crystal & space group & system & method & remark & result & observed \\
\hline
YAuSe2 & No. 113 & - & r2SCAN & - & 4d orbital population per Y atom (occupied states) 1.9; 5d orbital population per Au atom (occupied states) 9.7; DOS-weighted average of E − E_VBM over occupied Au 5d states -3.48 eV; 4p orbital population per Se atom (occupied states) 4.7; DOS-weighted average of E − E_VBM over occupied Se 4p states -2.88 eV & - \\
YHfSbO6 & No. 163 & at 600 K & r2SCAN & - & lattice thermal conductivity (κl) along [100] 4.6 W m⁻¹ K⁻¹; lattice thermal conductivity along the b axis 4.6 W m⁻¹ K⁻¹; κL along c 3.4 W m⁻¹ K⁻¹ & - \\
US4Cl & No. 2 & - & r2SCAN+rVV10 & - & average volume per atom 23.4 Å³ per atom & - \\
Sr2AuSb2 & No. 12 & - & r2SCAN+rVV10 & - & volume-normalised absorption cross-section of a small spherical particle in water over 400–700 nm 13 μm²/μm³; volume-normalised absorption cross-section of a small spherical particle in water over 700–1350 nm 2.9 μm²/μm³ & - \\
Tl3PaU2Se6 & No. 12 & - & r2SCAN+rVV10 & - & maximum spin moment within an atomic sphere 2.61 μB & - \\
beta-PdCu & - & - & vdW-DF-cx & - & DOS near EF (about ±0.2 eV) 0.912 states/eV per atom; ⟨vF⟩ 3.231 10⁵ m/s & - \\
Y5Ru2Sb & No. 140 & - & r2SCAN & - & electric field gradient Vzz at Ru -6.40 ×10²¹ V/m²; ηQ(Ru) 0.62; magnitude of the Ru quadrupole coupling constant 71.2 MHz; highest-frequency Ru NQR line 20.0 MHz; electric field gradient Vzz at Sb -0.25 ×10²¹ V/m²; ηQ(Sb) 0.00 & - \\
Pt9Zn2Sb & No. 123 & - & LDA & - & volumetric mass density 18.76 g/cm^3; decomposition energy (negative if stable) 1 meV per atom; Fermi-level density of states 0.57 per eV per atom & - \\
CaCu2Sn2 & No. 129 & (112)-oriented surface, slab: large & RPBE & - & H adsorption energy (RPBE) -0.268 eV; DFT-RPBE CO adsorption energy -0.70 eV; energy of adsorption of H minus that of CO using the Hammer–Hansen–Nørskov revised PBE (RPBE) functional 0.43 eV & - \\
YAu2Ga2 & I4/mmm & (100) surface, 6.0 Å film & LDA & doubtful: it includes the strain energy of another functional's geometry & surface energy per unit area 1.50 J m⁻² & - \\
fcc Pd & - & - & PBEsol & - & incompressibility 205 GPa & bulk modulus = 182 GPa (293 K) \\
Pt3Cd2Cu & No. 164 & on the lattice of Pt3Ag2Cu & r2SCAN & - & lowest zone-centre optic mode frequency (negative when imaginary) 32.36 cm-1 & - \\
Ga2Hf2O7 & No. 12 & - & DD-RSH-CAM & - & theoretical energy band gap 5.97 eV & - \\
Ca2NH & No. 227 & - & r2SCAN & - & incompressibility 59 GPa & - \\
chalcopyrite MgSiAs2 & - & arsenic on the silicon site & r2SCAN with HSE06 band edges & - & number of unpaired electrons (q = +1) 0.00; number of unpaired electrons (q = 0) 1; number of unpaired electrons (q = -1) 0.00 & - \\
MoO2I2 & No. 15 & at 2 GPa & rVV10 & without LO-TO splitting & highest phonon wavenumber at q = 0 (without LO–TO splitting) 794 cm-1 & - \\
Ba4AlSi3 & No. 25 & - & r2SCAN & the magnetic order is undecided & largest atomic magnetic moment 0.10 μB; magnetic polarization J 0.03 T; absolute value of the spin polarization at EF 34 % & - \\
Ca6Ag3Ge5 & No. 8 & (001)-oriented surface, outermost layer CaGe, subsurface CaGe, CaGe, CaGe and Ca & r2SCAN & - & electron work function 3.45 eV & - \\
Zr6CoGa2 & P-62m & - & r2SCAN & - & average on-site IFC (Zr) 114 N/m; average on-site IFC (Co) 96 N/m; average on-site IFC (Ga) 100 N/m & - \\
h-TbInO3 & - & - & r2SCAN & - & formation enthalpy -2.87 eV per atom & - \\
MnFe2Ga3 & Cmmm & (151) surface & r2SCAN & - & surface energy per unit area 1.43 J m⁻² & - \\
Cu2ZnSiTe2S2 & No. 42 & - & r2SCAN shifted to the HSE06 gap & - & theoretical absorption onset relative to the band gap 0.51 eV; E_onset (direct absorption, α = 10/μm) 2.66 eV; linear absorption coefficient (direct transitions, 589 nm) 4.6 per μm; ideal solar cell efficiency for a 0.5 μm thick absorber with direct absorption only 19.5 % & - \\
amorphous SiO2/Si heterojunction & - & - & dielectric-dependent PBE0 & a learned potential made the glass; this method failed its lab check & theoretical gate dielectric bandgap 9.830 eV & - \\
AlB2-type TaB2 & No. 191 & - & PBEsol with the coupling to phonons & - & Sommerfeld coefficient 4.20 mJ/(mol K²) & - \\
changoite (Na2Zn(SO4)2·4H2O) & - & - & HSE06 & - & electronic contribution to the dielectric constant 2.26; refractive index 1.50; Δn 0.002; below-gap reflectance 0.041; electronic contribution to the polarizability 17.3 Å³ per formula unit & refractive index = 1.511 (at 589 nm, middle principal value) \\
CeIrSiH & No. 129 & - & r2SCAN & - & magnitude of the Ce spin magnetic moment with spin-orbit coupling 0.78 μB & - \\
Sr3Zn2Al4 & No. 12 & - & r2SCAN & - & Sr 4d PDOS at EF (states/eV/Sr atom) 0.38; Zn 3d PDOS at EF (states/eV/Zn atom) 0.009; Al 3p PDOS at EF (states/eV/Al atom) 0.42 & - \\
PbO2 & No. 12 & electrons & r2SCAN+SOC & The undoped crystal's own electrons and holes change the coefficient by 10 μV/K or more up to 10¹⁸ per cm³ at 300 K, up to 10¹⁹ at 600 K and up to 10¹⁹ at 900 K, and the second set's often at heavier doping and lower temperature too. Those values hang on the gap, and on giving electrons and holes the same relaxation time. r2SCAN usually makes a gap too narrow. HSE06 gives these bands a gap of 0.77 eV & maximum S²σ/τ at 600 K for abs(S) ≥ 100 μV/K 4.7 ×10¹⁰ W/(m K² s); maximum S²σ/τ at 900 K for abs(S) ≥ 100 μV/K 7.3 ×10¹⁰ W/(m K² s) & - \\
Ca2LaCu4Ga2 & No. 12 & - & r2SCAN & - & Re(ε) at 633 nm -9.5; imaginary dielectric function ε2(633 nm) 13 & - \\
cristobalite-He II (HeSiO2) & - & - & r2SCAN & - & distance to the convex hull 19 meV per atom; cohesive energy 4.83 eV per atom; volumetric mass density 2.15 g/cm^3 & - \\
L12-ordered Fe3Pt & - & - & HSE06 & - & formation enthalpy -0.27 eV per atom & - \\
Ge24Sb40Se36 glass & - & - & r2SCAN+rVV10 & a learned potential made the glass & gravimetric density 5.311 g/cm^3; elastic modulus 27.823 GPa; average CN 2.937; average distance between bonded atoms 2.640 Å; energy of formation ΔEf -0.041 eV per atom & - \\